DFT results

Formula  Space group  Case  Method  Remark  Surface energy [J m⁻²]
K5YZr3Se8  P3m1  (0001) surface  r2SCAN+rVV10  -  0.30
rock-salt TmAs  Fm-3m  (110) surface, 6.1 Å film  MACE-MPA-0 (machine-learned potential)  -  1.47
β-TeO3  -  (11-26) surface plane  r2SCAN  -  1.34
Ta2CN  No. 141  (105) surface plane  r2SCAN  -  1.92
BiTlSe2  No. 123  (001) surface plane  r2SCAN+rVV10  -  0.16
WY3O7  No. 20  (011) surface plane  r2SCAN  -  0.92
Ag2CrO4  Pnma  (100) surface, no spin  r2SCAN+rVV10  -  0.65
Tb2CdTe4  Fd-3m  (100) surface  r2SCAN+rVV10  may be polar  0.59